r²SCAN gives the (10-10) face of Ag2PbMnCl6 (space group R-3) (d_slab = 7.7 Å) a surface ionization energy of 6.60 eV.

PET-OMat-S (machine-learned potential) predicts that LiZnN (space group R3m) has a lowest optical phonon at the zone centre (negative if imaginary) of 49.70 cm⁻¹.

r²SCAN predicts that the (11-20) face of Ni3Sn-type Ni3In has a work function of 4.24 eV.

r²SCAN with HSE06 band edges gives a copper-on-niobium antisite in CuNbO3 (space group P21/c) (remark: further charges may be stable) a unpaired electrons (charge -2) of 2, a unpaired electrons (charge -3) of 1 and a unpaired electrons (charge -4) of 0.00.

r²SCAN+rVV10 gives the tetragonal SnO2 (100)/rhombohedral Ba3As2O8 (01-12) interface a work of separation of 1.13 J/m², a shortest distance across of 2.11 Å and an interface dipole of 2.21 eV.

r²SCAN with HSE06 band edges gives interstitial lutetium in zircon-type lutetium vanadate (space group I41/amd) (remark: further charges may be stable) a zero phonon line (hole capture at charge +2) of 2.66 eV, a relaxation energy (hole capture at charge +2) of 1.07 eV, a mean phonon energy (hole capture at charge +2) of 72 meV, a lower bound on the Huang Rhys factor (hole capture at charge +2) of 14.8, a classical barrier to nonradiative capture (hole capture at charge +2) of 0.60 eV and an emission peak if radiative (hole capture at charge +2) of 1.60 eV.

r²SCAN+U gives the (01-12) surface of BaCo2(AsO4)2 (space group R-3) (ending in O over Co) a tensile surface stress averaged over directions of 0.7 N/m.

r²SCAN+U+rVV10 predicts that KCoMnCl5 (space group C2/c) has an energy above hull of 35 meV/atom and a density of 2.69 g/cm³.

r²SCAN predicts that Ag2ZnF6 (space group P21/c) has an energy above hull of 70 meV/atom, a cohesive energy of 3.07 eV/atom and a density of 5.01 g/cm³.

r²SCAN predicts that C12H10N4O6 (space group C2/c) has a r2SCAN gap without the coupling of 1.99 eV.

r²SCAN+rVV10 predicts that C36H36N2Si2 (space group P-1) has a mean Bader charge (N) of -1.30 e, a mean Bader charge (Si) of 2.97 e and a mean Bader charge (C) of -0.15 e.

r²SCAN+rVV10 gives a neutral Sb vacancy in Ga7AlSb8 (space group F-43m) (site 16e at 0.88 0.88 0.88, Sb-rich) (remark: ends as Ga on Sb's site beside a vacancy of Ga) a unrelaxed formation energy of 3.77 eV.

r²SCAN+U predicts that KMn2O(HPO4)(PO4) (space group P21/m) has an elastic constant (C44) of 17.5 GPa, an elastic constant (C55) of 49.9 GPa, an elastic constant (C66) of 24.1 GPa, an elastic constant (C15) of -7.9 GPa, an elastic constant (C25) of -5.3 GPa and an elastic constant (C35) of -25.9 GPa.

r²SCAN gives PtNi4Al5 (space group P4/m) (-3% biaxial strain in the (001) plane) a strain normal to the (001) plane of 5.520 %.

r²SCAN gives Zn3MnS4 (space group P-43m) an energy above hull of 17 meV/atom, a cohesive energy of 3.43 eV/atom and a density of 3.91 g/cm³.

r²SCAN gives Ti2RhIr5 (space group Amm2) a resistivity times mean free path along worst axis of 11.2 ×10⁻¹⁶ Ω m².

r²SCAN+rVV10 gives HfZrS6 (space group Pm) a cohesive energy with spin-orbit coupling of 5.23 eV/atom.

r²SCAN gives Cs2PtF4Cl2 (space group I4/mmm) (under uniaxial strain of +1% in the [001] direction) a lattice constant a of 7.046 Å, a lattice constant c of 8.392 Å, a density of 4.845 g/cm³, a mean distance to the nearest neighbour of 2.336 Å, a shortest distance from Cl to its first shell of neighbours of 2.317 Å and a longest distance from Cl to its first shell of neighbours of 2.317 Å.

r²SCAN + SOC predicts that HfGa2 (space group I41/amd) (remark: The undoped crystal's own electrons and holes change the coefficient by 10 μV/K or more up to 10²¹ per cm³ at 300 K, up to 10²¹ at 600 K and up to 10²¹ at 900 K, and the second set's often at heavier doping and lower temperature too. Those values hang on the overlap, and on giving electrons and holes the same relaxation time. HSE06 gives these bands no gap) has a undoped Seebeck coefficient (900 K) of 12 μV/K.

r²SCAN gives L12 Pd3Sn a rms displacement along one axis at 298 K (Pd) of 0.085 Å and a rms displacement along one axis at 298 K (Sn) of 0.079 Å.

HSE gives carbon incorporated on the nitrogen sublattice in Y2InN (space group R-3m) (substituted fraction x = 1/7) a density of states within about 0.4 eV of the Fermi level of 0.409 states/eV per atom.

r²SCAN on a learned potential's paths predicts that vacancy-mediated iron self-diffusion in La3FeAlS7 (space group P63) (ion charge: 2, path: the easiest) has a migration barrier of 0.47 eV.

r²SCAN gives La2InAl2 (space group P4/mbm) a bulk modulus of 53 GPa.

GGA-PBEsol predicts that TaNb4Mn5 (space group P4/mmm) has a formation energy of -0.18 eV per atom.

r²SCAN gives the (101) face of tetragonal iron hemiboride (Fe termination above B) a tensile surface stress averaged over directions of 2.8 N/m.

r²SCAN+rVV10 with HSE06 band edges gives interstitial hydrogen in PrErH2Cl4 (space group P-6m2) (remark: 4f levels left out) a transition level above valence band (+1/-1) of 3.49 eV and a transition level below conduction band (+1/-1) of 1.51 eV.

r²SCAN gives CoSi2 on CdSe(10-10) an interface energy of 1.71 J/m².

r²SCAN gives W2FePd (space group P-1) a formation energy of -0.03 eV per atom.

r²SCAN+rVV10 predicts that K2PCl5 (space group I4mm) has an energy above hull of 55 meV/atom, a cohesive energy of 3.02 eV/atom and a density of 2.20 g/cm³.

r²SCAN gives Al5C3N (space group P63/mmc) an elastic constant (C11) of 350 GPa, an elastic constant (C12) of 130 GPa, an elastic constant (C13) of 80.5 GPa, an elastic constant (C33) of 345 GPa and an elastic constant (C44) of 131 GPa.

vdW-DF2 gives β-tripotassium hexafluoroaluminate a theoretical band gap of 6.30 eV.

LDA gives AuBiF6 (space group Fm-3m) a theoretical band gap of 0.00 eV.